Computed values

DFT (r2SCAN) predicts that Hf₄AlN₃ (P6₃/mmc, #194) has a unit cell volume (Z = 2) of 217.8 Å³.
DFT (PBEsol) predicts that W₂S₃O₃ (C2/m, #12) has a unit cell volume of 328.7 Å³ and a number of formula units Z of 2.
DFT (r2SCAN) gives AgNaBr₂ (R3̄m, #166) a unit cell volume (hexagonal axes, 12 atoms) of 303.0 Å³.
DFT (PBE) gives zinc blende gallium monoarsenide (F4̄3m, #216) a unit cell volume (8 atoms) of 192.1 Å³ and a volume per atom of 24.01 Å³.
DFT (LDA) predicts that Zr₃SSe₅ (P3m1, #156) has a unit cell volume of 210.2 Å³ and a number of atoms in the cell of 9.
DFT (r2SCAN) predicts that caesium aluminium hydride (I4₁/amd, #141) has a unit cell volume (24 atoms) of 456.2 Å³.
PET-OMat-S+D3(BJ) (machine-learned potential) gives Ga3In4As4Sb3 (R3m) a unit cell volume (hexagonal axes) of 1203 Å³ and a number of atoms in the cell of 42.
PET-OMat-S (machine-learned potential) gives VNbC2 (Fd-3m) a unit cell volume (64 atoms) of 656.0 Å³.
DFT (PBEsol) gives AuPd₁₂Ge₃ (P4/mmm, #123) a unit cell volume of 234.5 Å³ and a number of atoms in the cell of 16.
DFT (LDA) gives K₂NaCl₃ (I4/mmm, #139) a unit cell volume (Z = 2) of 309.2 Å³ and a volume per atom of 25.77 Å³.
PET-OMAD-S (machine-learned potential) predicts that hcp elemental lithium has a unit cell volume (2 atoms) of 40.51 Å³.
r²SCAN+rVV10 predicts that TiSeF₈ (I4̄, #82) has a unit cell volume of 1215 Å³, a number of atoms in the cell of 80 and a volume per atom of 15.19 Å³.
MACE-MPA-0 (machine-learned potential) predicts that Cd2Mg2S3Te (P3m1) has a unit cell volume of 216.2 Å³ and a number of atoms in the cell of 8.
DFT (r2SCAN) predicts that GaPtV (I4mm, #107) has a unit cell volume of 84.83 Å³ and a number of formula units Z of 2.
optPBE-vdW predicts that Ti₂NbC₂N (Amm2, #38) has a unit cell volume (12 atoms) of 131.1 Å³.
SevenNet-l3i5 (machine-learned potential) predicts that Rh₃CeB (Pm3̄m, #221) has a unit cell volume (Z = 1) of 76.43 Å³ and a volume per atom of 15.29 Å³.
DFT (PBEsol) gives GaLu₂ (I4/mmm, #139) a unit cell volume (Z = 2) of 137.7 Å³.
DFT (r2SCAN) predicts that RbI2 (C2/m) has a unit cell volume (12 atoms) of 607.6 Å³ and a volume per atom of 50.64 Å³.
N12 predicts that pyrite-type SiN₂ has a unit cell volume of 84.93 Å³, a number of atoms in the cell of 12 and a volume per atom of 7.077 Å³.
DFT (r2SCAN) predicts that HfTaSi2 (P4/mmm) has a unit cell volume (4 atoms) of 64.38 Å³.
DFT (r2SCAN) gives Rb2BaCdF6 (P21) a unit cell volume of 397.2 Å³, a number of atoms in the cell of 20 and a volume per atom of 19.86 Å³.
DFT (r2SCAN) predicts that IrFe₈ (R3̄, #148) has a unit cell volume (hexagonal axes) of 327.2 Å³, a number of atoms in the cell of 27 and a volume per atom of 12.12 Å³.
DFT (r2SCAN) gives lacunar spinel GeV₄S₈ a unit cell volume of 939.6 Å³ and a number of formula units Z of 4.
DFT (r2SCAN) gives TlAlSiO4 (R3c) a unit cell volume (hexagonal axes, 126 atoms) of 2187 Å³.